Simulation summary

formula; space group; case; functional; result
ZnCoSr; Imma; -; DFT-r2SCAN; formation enthalpy 0.16 eV/atom
C9H14N2O2; P2_1; -; DFT-HSE06; computed band gap 5.94 eV
Ba3Al2Sb4; Pnnm; temperature: 300; derived from AMSET without the carriers' screening of phonons (r²SCAN's bands fitted to HSE06's, with spin-orbit coupling), and from the phonons' Boltzmann equation (r²SCAN); p-type zT_max at 900 K with κ_lat extrapolated from 300 K 0.59
Sr2Ga; I4/mmm; -; r²SCAN+rVV10; "exfoliation energy 47.8 meV/Å²; layer exfoliation energy (ΔE_exf) 246 meV/atom; monolayer DOS at E_F 0.87 per eV per atom; monolayer work function 2.66 eV; single-layer thickness (outermost atoms, center to center) 3.59 angstrom"